First-principles data

DFT (r2SCAN) run on Al7Ag5 (Amm2) finished: elastic constant (C44) = 56.0 GPa, elastic constant (C55) = 18.6 GPa, elastic constant (C66) = 43.2 GPa